Computed values

Ti-Ta-Cu compound TiTaCu2 (P-6m2, no. 187) by r2SCAN meta-GGA → a 2.743 Å, unit-cell edge length c 9.077 Å, theoretical density 9.992 g/cm^3, mean NN distance 2.743 Å